Calculated properties

Within DFT-PBE, tetragonal Pd$_{2}$Re$_{2}$TaTi$_{3}$ (P4/nmm) is found to have a net magnetic moment of 0.00 μB per formula unit.